Calculated properties

Calculations on Na3PaPu2S6 in C2/m with DFT (r2SCAN) yield a net moment of 1.00 μB per atom.